Simulation summary

When Mg2SiS4 [P-3m1] is calculated with DFT-r2SCAN, the unit-cell volume is 278.3 Å³ and the number of formula units Z is 2.
We ran SevenNet-0 (machine-learned potential) on TaLi3O4 [I4/mmm] and found that its cell volume is 149.2 Å³ and its number of atoms in the cell is 16.
We ran DFT-PBEsol on NiYC2 [Amm2] and found that its conventional cell volume is 94.48 Å³ and its number of atoms in the cell is 8.
When CsYCdSe3 [Cmcm] is calculated with DFT-r2SCAN, the cell volume V (24 atoms) is 770.4 Å³ and the volume per atom is 32.10 Å³.
When BiSbTe3 [Pmn21] is calculated with rVV10, the conventional cell volume (20 atoms) is 713.7 Å³.
When InAl [C2/m] is calculated with DFT-PBEsol, the unit-cell volume is 84.78 Å³ and the number of atoms in the cell is 4.
When MgHgGe2P4 [I-4] is calculated with DFT-HSE06, the unit-cell volume (16 atoms) is 353.8 Å³.
We ran DFT-PBE on MoW3C4 [Amm2] and found that its volume of the conventional unit cell is 167.9 Å³ and its number of formula units Z is 2.
We ran DFT-r2SCAN on Os2RaO6 [Amm2] and found that its unit cell volume (Z = 2) is 252.5 Å³.
When Al2CuSbSe2 [I-4m2] is calculated with DFT-PBEsol, the unit cell volume (12 atoms) is 286.7 Å³.
When GaAl2ScO6 [R3] is calculated with vdW-DF, the volume of the unit cell (hexagonal axes, 30 atoms) is 305.1 Å³.
We ran DFT-PBEsol on PbSnFe2 [P-6m2] and found that its unit-cell volume (12 atoms) is 215.8 Å³ and its volume per atom is 17.98 Å³.
When Al2GaIn4P7 [R3m] is calculated with GFN1-xTB (tight binding), the cell volume V (hexagonal axes, Z = 3) is 1016 Å³ and the volume per atom is 24.19 Å³.
We ran DFT-r2SCAN on Pd2Y5As [I4/mcm] and found that its volume of the conventional unit cell (32 atoms) is 786.2 Å³.
We ran DFT-r2SCAN on RhNi2Ti2 [P4/mbm] and found that its cell volume V (Z = 2) is 132.6 Å³ and its volume per atom is 13.26 Å³.
When PdV2AsTe [P21/m] is calculated with DFT-PBEsol, the conventional cell volume (10 atoms) is 175.3 Å³.
When Na2GeO3 [C2/m] is calculated with DFT-r2SCAN, the volume of the unit cell (24 atoms) is 249.6 Å³ and the volume per atom is 10.40 Å³.
We ran DFT-r2SCAN on Zr3NiTe6 [P-1] and found that its unit cell volume (Z = 2) is 611.8 Å³.
We ran OFR2 on Ru2CO [R3m] and found that its volume of the unit cell (hexagonal axes, Z = 3) is 127.0 Å³ and its volume per atom is 10.58 Å³.
We ran DFT (LDA) on SnMoS4 [P-6m2] and found that its volume of the unit cell is 112.9 Å³, its number of formula units Z is 1 and its volume per atom is 18.82 Å³.
We ran DFT-r2SCAN on AcSi3 [P6_3/mmc] and found that its volume of the conventional unit cell is 171.1 Å³ and its number of formula units Z is 2.
We ran DFT-r2SCAN on GaZn6 [R-3] and found that its unit-cell volume (hexagonal axes) is 331.8 Å³ and its number of atoms in the cell is 21.
We ran DFT-r2SCAN on hexagonal SnMn3 and found that its unit cell volume (Z = 2) is 132.0 Å³ and its volume per atom is 16.50 Å³.
When SnCuHf [F-43m] is calculated with DFT-PBEsol, the unit cell volume is 229.6 Å³, the number of atoms in the cell is 12 and the volume per atom is 19.13 Å³.